Computed values

We ran r2SCAN+rVV10 on Ag2ZnSiTe4 in I-42m (remark: without LO-TO splitting) and found that its top optical phonon is 348 cm⁻¹.
When In3BNSb3 in R3m is calculated with PET-OMat-S (machine-learned potential) (remark: without LO-TO splitting), the top optical phonon is 494 cm⁻¹.